Task: estimate the r2SCAN result for CaBAsO5 in P3121.
Answer: cell volume (24 atoms) 277.7 Å³ and volume per atom 11.57 Å³

Task: estimate the PBEsol result for F<sub>6</sub>In<sub>2</sub>Pd in Fm-3m.
Answer: unit cell volume (36 atoms) 612.5 Å³

Task: estimate the MACE-MPA-0 (machine-learned potential) result for CsKGeCl6 in F-43m.
Answer: volume of the unit cell 1113 Å³ and number of formula units Z 4

Q: What does LDA give for Cd2STe in P-4m2?
A: The unit-cell volume is 114.8 Å³, the number of formula units Z is 1 and the volume per atom is 28.70 Å³.

Task: estimate the r2SCAN+rVV10 result for TlCl (thallium(I) chloride) in Cmcm.
Answer: cell volume (8 atoms) 234.9 Å³ and volume per atom 29.36 Å³

Task: estimate the PET-OMat-S (machine-learned potential) result for CoFe<sub>2</sub>Mn in Cmcm.
Answer: unit cell volume (Z = 4) 163.6 Å³ and volume per atom 10.22 Å³

Task: estimate the PET-OMat-S (machine-learned potential) result for SnTa<sub>2</sub> in P6<sub>3</sub>/mmc.
Answer: volume of the unit cell 115.4 Å³, number of formula units Z 2 and volume per atom 19.24 Å³

Task: estimate the PET-MAD-S 1.6 (machine-learned potential) result for Ga<sub>2</sub>S<sub>2</sub>Te in I4<sub>1</sub>md.
Answer: unit cell volume 517.4 Å³ and number of formula units Z 4